| Crystal | Space group | Theory | Remark | Net magnetic moment [μB/formula unit] |
|---|---|---|---|---|
| MnOs2Al3 | Cmmm | r2SCAN meta-GGA | - | 0.00 |
| TiFe4Ir | F-43m | rVV10 | - | 7.14 |
| CrTiHfN3 | P3m1 | r2SCAN meta-GGA | - | 0.00 |
| Mg4Fe7V(SO4)8F8 | P-1 | r2SCAN+U | the magnetic order is undecided | 1.00 |